Computed values

Calculations on Ba3Al2Ge2 (Immm) with r²SCAN yield an ω_p of 2.1 eV, a root mean square electron velocity on the Fermi surface of 0.36 ×10⁶ m/s, a density of states at the Fermi level for both spins of 0.40 per eV per atom, an electron-phonon coupling parameter λ_ep of 0.35, a transport EPC parameter of 0.37 and a median phonon energy weighted by α_tr²F(ω)/ω of 12 meV.